{"compound": "indium aluminum telluride (InAlTe2)", "space_group": "No. 8", "method": "PET-OMAD-S (machine-learned potential)", "remark": "doubtful: the cell is unstable against strain in DFT", "shear modulus (VRH average) [GPa]": 13.33, "Young's modulus (Voigt–Reuss–Hill average) [GPa]": 33.33, "isotropic Poisson ratio (VRH)": 0.250, "polycrystalline longitudinal sound velocity [km/s]": 2.676, "polycrystalline transverse sound velocity [km/s]": 1.545, "ΘD (elastic) [K]": 165.2}